Computed values

Within r²SCAN, MnPt6In in Fm-3m is found to have an absorption of a small sphere in water (400 to 700 nm) of 12 μm²/μm³ and an absorption of a small sphere in water (700 to 1350 nm) of 4.2 μm²/μm³.